Computed values

ZrOTe in P4/nmm, Pm<sub>Zr</sub> center, at the chemical potential limit most favorable to the defect
functional: r2SCAN+rVV10 with HSE06 band edges
midgap formation energy: 0.37 eV

Ru<sub>2</sub>VGa in Fm-3m, CB electrons
functional: r2SCAN with spin–orbit coupling
remark: The undoped crystal's own electrons and holes change the coefficient by 10 μV/K or more up to 10²¹ per cm³ at 300 K, up to 10²¹ at 600 K and up to 10²¹ at 900 K, and the second set's often at heavier doping and lower temperature too. Those values, of which some even have their sign reversed, hang on the overlap, and on giving electrons and holes the same relaxation time. HSE06 gives these bands no gap
absolute Seebeck coefficient S(T = 600 K) at doping level N = 1e+18 cm⁻³: 2 μV K⁻¹
absolute Seebeck coefficient S(T = 600 K) at doping level N = 1e+19 cm⁻³: 2 μV K⁻¹
absolute Seebeck coefficient S(T = 600 K) at doping level N = 1e+20 cm⁻³: 1 μV K⁻¹
absolute Seebeck coefficient S(T = 600 K) at doping level N = 1e+21 cm⁻³: -4 μV K⁻¹

Ga3Al8 in C2/m
functional: DFT (r2SCAN)
remark: metallic, and in good metals electrons carry most of the heat
B/G: 3.05
v<sub>l</sub>: 5.47 km/s
transverse wave speed c<sub>T</sub>: 2.61 km/s
Debye-averaged speed of sound: 2.94 km/s
characteristic Debye temperature Θ: 346 K
minimum lattice thermal conductivity: 0.93 W/(m K)

TaNbAgS4 in P3m1, sheet, 1 layer
functional: r2SCAN+D3(BJ)
energy of cleavage: 0.49 J/m^2

V6AuGa in Pm-3
functional: DFT (r2SCAN)
volume dependence of the magnetic moment, ∂ln m/∂ln V: 3.60
hydrostatic bulk modulus: 147 GPa

Na<sub>2</sub>LaBiSe<sub>4</sub> in P2/m
functional: r2SCAN shifted to the HSE06 gap with spin–orbit coupling
calculated onset energy in excess of the band gap E<sub>g</sub>: 0.34 eV
photon energy hν at the 10 per micron onset of direct absorption: 2.35 eV
α at 589 nm (direct transitions only): 1.4 per μm
ideal solar cell efficiency for a 0.5 μm thick absorber with direct absorption only: 17.3 %

P212121 KAs(010) on P-3m1 HfSe2(0001)
functional: r2SCAN+rVV10 with HSE06 band edges
valence band offset (KAs relative to HfSe<sub>2</sub>): 0.689 eV
conduction band offset (KAs relative to HfSe<sub>2</sub>): 1.04 eV

Cu<sub>6</sub>Au<sub>12</sub>Ge in R-3
functional: DFT (r2SCAN)
n(Cu 3d) per atom summed over filled states: 9.8
occupied Cu 3d band center relative to the Fermi level: -2.41 eV
n(Au 5d) per atom summed over filled states: 9.7
occupied Au 5d band center relative to the Fermi level: -4.69 eV
n(Ge 4s) per atom summed over filled states: 1.8
occupied Ge 4s band center relative to the Fermi level: -8.17 eV

Sc<sub>5</sub>ZrGa<sub>6</sub> in Cmmm
functional: DFT (r2SCAN)
ρλ along the worst axis: 23.4 ×10⁻¹⁶ Ω m²

Y4TeS3 in P63/mmc
functional: DFT (r2SCAN)
calculated fundamental gap including spin–orbit effects: 0.00 eV

a-Ta–Hf–Al–O (17.3 at.% Ta, 8.5 at.% Hf, 5.7 at.% Al and 68.6 at.% O)
functional: r2SCAN+rVV10
remark: a learned potential made the glass
harmonic specific heat at 500 K: 0.369 J g⁻¹ K⁻¹
harmonic specific heat at 600 K: 0.384 J g⁻¹ K⁻¹

rutile tin dioxide in P4<sub>2</sub>/mnm, shear strain of +1.2% between the [001] and [110] directions
functional: HISS
remark: without LO-TO splitting
highest phonon wavenumber at q = 0 (without LO–TO splitting): 815 1/cm
measured: unstrained SnO2 (rutile, P42/mnm): highest zone-centre phonon = 777 cm⁻¹ (single crystal, B2g mode)

RhIrSe<sub>6</sub> in P-1
functional: hybrid DFT (HSE06)
calculated E<sub>g</sub> (direct): 0.60 eV
calculated fundamental gap including spin–orbit effects: 0.46 eV
calculated minimum vertical band gap in the presence of SOC: 0.60 eV

C<sub>14</sub>H<sub>4</sub>Br<sub>10</sub> in P-1, 3 GPa
functional: DFT (LDA)
calculated direct band gap: 2.391 eV

ScIn in Cmcm
functional: DFT (r2SCAN)
mean atoms-in-molecules (AIM) charge on Sc: 1.33 e
mean atoms-in-molecules (AIM) charge on In: -1.33 e

LiBaMg<sub>2</sub>AlSi<sub>3</sub>O<sub>10</sub>F<sub>2</sub> in P1
functional: DFT (r2SCAN)
electron DOS effective mass: 0.55 m₀
N<sub>c</sub> at 300 K: 1e+19 cm^-3
E<sub>CB2</sub> − E<sub>CB1</sub>: 1.05 eV
m<sub>h</sub>*: 20 m₀
hole density-of-states effective mass: 17 m₀
N<sub>v</sub> at 300 K: 1.8e+21 cm^-3

ZnGa3Al4 in Imm2
functional: DFT (r2SCAN)
volume per atom: 17.1 Å³/atom

tetragonal zirconia-structured ZrO<sub>2</sub>(101) with a Ru(0001) overlayer
functional: r2SCAN+rVV10 with HSE06 band edges
n-type Schottky barrier: 1.78 eV

P63/mmc Mg(0001) on Pmn21 Cu2ZnSiS4(010)
functional: r2SCAN+rVV10
remark: this method failed a lab check: work of separation
separation work: 0.556 J/m^2

VSi<sub>2</sub>O<sub>6</sub> in C2/c, (0 0 1) facet, 10.0 Å thin film
functional: DFT (r2SCAN)
density of states within about 0.2 eV of the Fermi energy: 0.200 states/eV per atom
spin polarisation of the electronic states near the Fermi level: 100 %
largest on-site spin moment: 1.312 Bohr magnetons

Mg<sub>4</sub>SiS<sub>6</sub> in Cc
functional: hybrid DFT (HSE06)
calculated VBM–CBM gap: 3.81 eV

Rb2CePaSe4 in P2/m
functional: hybrid DFT (HSE06)
calculated VBM–CBM gap: 0.00 eV

P63/mmc Ti2AlN(0001) on I4/mmm Y2BiO2(103)
functional: r2SCAN+rVV10
separation work: 2.61 J/m^2
minimum interfacial distance: 2.08 Å
ΔΦ (Ti<sub>2</sub>AlN relative to Y<sub>2</sub>BiO<sub>2</sub>): 1.18 eV

Ag<sub>2</sub>HgGeTe<sub>4</sub> in I-4
functional: r2SCAN+rVV10
largest principal value of the r2SCAN BTE lattice thermal conductivity tensor at 300 K: 0.43 W/(m K)